Q: What does r2SCAN+rVV10 give for K2MgThTe4 (space group P2/m)?
A: The energy offset between the first and second valence bands is 0.12 eV.

Task: estimate the HSE06 + spin-orbit coupling result for holes in 15R-SiC (space group R3m).
Answer: maximum S²σ/τ at 300 K 13 ×10¹⁰ W/(m K² s), maximum S²σ/τ at 600 K 33 ×10¹⁰ W/(m K² s) and maximum S²σ/τ at 900 K 54 ×10¹⁰ W/(m K² s)

Task: estimate the r2SCAN+rVV10 result for amorphous bismuth aluminum germanium oxide (Bi0.61Al0.32Ge0.07O1.535) (remark: a learned potential made the glass; this method failed its lab check; its conductivities tend to be low).
Answer: harmonic Allen-Feldman heat conductivity at 300 K 0.516 W/(m K) and D_th at 300 K 0.252 mm²/s

Task: estimate the r2SCAN+rVV10 result for Li4Sm3DyTe8 (space group R-3m).
Answer: nearest-neighbour bond length d(Li–Te) 3.03 angstrom, nearest-neighbour bond length d(Dy–Te) 3.08 angstrom and nearest-neighbour bond length d(Sm–Te) 3.12 angstrom